Compound & Space group & Functional & R at λ = 450 nm [%] & R at λ = 550 nm [%] & R at λ = 633 nm [%] & R at λ = 650 nm [%] \\
\hline
Y3PtGa3Ge2 & P-62m, #189 & r2SCAN & 58 & 50 & 52 & 52 \\
Ba2Ag3In4Ge & P-4m2, #115 & r2SCAN & 50 & 55 & 61 & 62 \\
Y4PS3 & Cmmm, #65 & r2SCAN & 8 & 43 & 76 & 79 \\
ZrCu4Al2 & P2_1/m, #11 & r2SCAN & 50 & 53 & 55 & 55 \\
Ti5TaAl4 & P4/mmm & r2SCAN & 53 & 57 & 57 & 58 \\
LaNiIrGe2 & P4/nmm & r2SCAN & 47 & 48 & 49 & 48 \\
Ca2ScRh4As3 & P-4m2, #115 & r2SCAN & 45 & 44 & 48 & 47 \\
EuMgPb2 & P4/mmm, #123 & r2SCAN & 59 & 68 & 71 & 72 \\
Cu2AuAl2 & C2/m & r2SCAN & 62 & 63 & 66 & 66 \\
AcPdSi3 & I4mm, #107 & r2SCAN & 53 & 55 & 52 & 52 \\
Ca2La3Ir2 & C2/m & r2SCAN & 45 & 47 & 52 & 55 \\
SmIr2Si2 & P4/nmm, #129 & r2SCAN & 43 & 49 & 53 & 54 \\